formula	symmetry	case	method	remark	result
Ra₂ScO₃F	I4mm	-	DFT-HSE06	-	calculated smallest valence-to-conduction band separation at the same k-point 5.12 eV; calculated SOC-corrected band gap 4.87 eV; calculated spin-orbit-corrected direct band-gap energy 5.04 eV
Mn₂HfWO₈	Cmmm	(010) face, slab thickness = 7.0 Å	HSEsol	not the ground state	magnetization M 0.67 Bohr magnetons per atom
Ca₂CoIn₈	P4/mmm	-	DFT-r2SCAN	-	magnetization M 0.00 Bohr magnetons per atom
ThSb₂	P4/nmm	-	r²SCAN+rVV10	-	L* (CIELAB colour) 73; color coordinate a* 0.00; b* value -5; C* 5
HfZrO4	Pc	Mg on Hf's site next to a vacancy of O, an ordered alloy	DFT-HSE06	-	(0/1-) thermodynamic transition level above the valence band edge 4.43 eV; (0/1-) thermodynamic transition level below the conduction band edge 1.15 eV; (1-/2-) thermodynamic transition level above the valence band edge 4.53 eV; (1-/2-) thermodynamic transition level below the conduction band edge 1.05 eV; (2-/4-) thermodynamic transition level above the valence band edge 5.46 eV; (2-/4-) thermodynamic transition level below the conduction band edge 0.12 eV
C13H15NO2	P-1	-	r²SCAN+rVV10	-	11 component of the elastic stiffness tensor in Voigt notation 22.2 GPa; 12 component of the elastic stiffness tensor in Voigt notation 9.6 GPa; 13 component of the elastic stiffness tensor in Voigt notation 12.1 GPa; 22 component of the elastic stiffness tensor in Voigt notation 17.4 GPa; 23 component of the elastic stiffness tensor in Voigt notation 8.6 GPa; 33 component of the elastic stiffness tensor in Voigt notation 31.5 GPa
Fe₂SbO	Imma	-	CHGNet 0.3.0 (machine-learned potential)	without LO-TO splitting	highest Γ-point phonon frequency 404 cm⁻¹
YRh₂Zn₃	P6/mmm	-	DFT-r2SCAN	-	11 component of the elastic stiffness tensor in Voigt notation 173 GPa; 12 component of the elastic stiffness tensor in Voigt notation 99.6 GPa; 13 component of the elastic stiffness tensor in Voigt notation 102 GPa; 33 component of the elastic stiffness tensor in Voigt notation 248 GPa; 44 component of the elastic stiffness tensor in Voigt notation 57.2 GPa
SnV₂S₅Te	P3m1	(0001) biaxial strain, ε = +1.5%	r²SCAN+D3(BJ)	-	lattice strain perpendicular to the (0001) planes -1.154 %
Sr₂AgAu₄Si₃	P4̄m2	-	DFT-r2SCAN	-	density of states at the Fermi level with spin-orbit coupling 0.33 per eV per atom
CaGa₂WTe₆	P1	-	DFT-r2SCAN	-	crystallographic density Dx 5.45 g/cm³; signed distance to the hull of all other phases (positive above) 73 meV per atom; cohesive energy 3.49 eV atom⁻¹; electronic DOS g(EF) 0.08 per eV per atom
Pt4ZnAl3	I4/mmm	-	DFT-r2SCAN	-	450 nm reflectance 45 %; 550 nm reflectance 44 %; 633 nm reflectance 49 %; 650 nm reflectance 51 %
C₅H₈NO₄Tl	P2₁	-	r²SCAN+rVV10 shifted to the HSE06 gap	-	refractive index extrapolated to infinite wavelength 1.73; high-frequency relative permittivity 2.99; RI at 589 nm 1.76; Δn (long-wavelength limit) 0.058; birefringence value (Δn) at λ = 589 nm 0.061; Abbe number 37
RbTlCdCl6	P312	-	r²SCAN+rVV10	-	density-of-states mass of conduction electrons 1.0 m_0; NC (300 K) 2.6e+19 per cm³; energy offset of the second conduction band from the first 2.46 eV; effective mass of a hole (m*h) 10 m_0; m*_DOS,h 20 m_0; NV (300 K) 2.3e+21 per cm³
La2OTe2	Ibam	-	HSE06 + spin-orbit coupling	-	intrinsic Seebeck coefficient along the c axis at 300 K 91 uV/K; intrinsic Seebeck coefficient along the c axis at 600 K 15 uV/K; intrinsic Seebeck coefficient along the c axis at 900 K -20 uV/K
Ba₅(BO₃)₃Cl	C222₁	-	DFT-HSE06	-	calculated energy gap 5.35 eV